Simulation summary

formula; symmetry; functional; result
Re-ended ReB2(0001)–Tl(0001) interface; -; r²SCAN+rVV10; "reversible work per unit area to separate the interface into two free surfaces 2.17 J m⁻²; Wad (capped at 2γ_metal) 0.94 J m⁻²; contact angle (CA) 0 deg; interfacial distance 2.52 Å"
K2H3PO8Se; Pc; DFT-HSE06; "calculated smallest valence-to-conduction band separation at the same k-point 6.51 eV; calculated Eg^SOC 6.41 eV"